crystal, symmetry, method, remark, Curie Weiss temperature [K]
Ti2Ge, Pnma, r²SCAN, "The state that began with all its spins parallel has moments of quite other sizes, and lies 0.082 meV per spin above this order in r2SCAN, which is far less than in the model. So its spins don't follow the model, and none of these values can be relied on", 46
ZrV₆Sn₄, R3̄m, r²SCAN, -, -925
Y2CoNi, Amm2, r²SCAN, -, 525
V₆AuSb, Pm3̄, r²SCAN, "With all its spins parallel, the crystal lies 45 meV per spin above this order in r2SCAN, which is far less than in the model. So its spins don't follow the model, and none of these values can be relied on", -1410
ZnInMoF₆, P312, r²SCAN+U, -, -1.2
Cs₂NaCrBr₆, P3̄m1, r²SCAN+U+rVV10, -, -9.7
ScCo₃B₂, P6/mmm, r²SCAN, -, 78
RbLiRuF₆, P312, r²SCAN, -, 0.62
Mn₃SiS₂F₆, C2, r²SCAN+U, -, -266
SrAgF4, C2/m, r²SCAN, -, -0.31
TlGdI₄, P1̄, r²SCAN+rVV10, -, 1.8
Zn₃MnS₄, P3m1, r²SCAN, -, -691